First-principles data

ordered Hf₀.₅Zr₀.₅Rh (space group Cmcm, No. 63) was studied in r²SCAN, where its ΔE_hull equals 0.0 meV per atom, its cohesive energy per atom equals 6.66 eV per atom, its density of states at the Fermi level equals 0.37 per eV per atom, its γ_band equals 1.74 mJ/(mol K²), its mass density equals 11.08 g/cc and its formation energy E_f calculated with spin–orbit coupling (SOC) equals -0.933 eV per atom.
RuSc₃C₄ (space group C2/m, No. 12) was studied in r²SCAN, where its ΔE_hull equals 0.0 meV per atom, its cohesive energy per atom equals 6.69 eV per atom, its density of states at the Fermi level equals 0.24 per eV per atom, its γ_band equals 4.48 mJ/(mol K²) and its mass density equals 5.11 g/cc.
Ni₂YSi (space group Pnma, No. 62) was studied in r²SCAN, where its ΔE_hull equals 1 meV per atom, its cohesive energy per atom equals 5.24 eV per atom, its density of states at the Fermi level equals 0.46 per eV per atom, its γ_band equals 4.32 mJ/(mol K²) and its mass density equals 6.47 g/cc.
Within r²SCAN, Cu6Au2Zn (space group C2/m) is found to have a ΔE_hull of 73 meV per atom, a cohesive energy per atom of 3.52 eV per atom, a density of states at the Fermi level of 0.27 per eV per atom, a γ_band of 5.76 mJ/(mol K²), a mass density of 11.48 g/cc and a formation energy E_f calculated with spin–orbit coupling (SOC) of -0.006 eV per atom.